strontium manganite [Pm$\bar{3}$m, No. 221] | r2SCAN+U | magnetic moment 0.00 μB per formula unit
Zn$_2$CuF$_8$ [P$\bar{1}$, No. 2] | r2SCAN+rVV10 | magnetic moment 0.00 μB per formula unit
BaSrSbVO$_6$ [F$\bar{4}$3m, No. 216] | r2SCAN (remark: another spin order may be lower) | total magnetic moment 2.0 μB per formula unit
LiGaGeO4 [P4122] | r2SCAN+rVV10 | total spin moment per formula unit 0.00 μB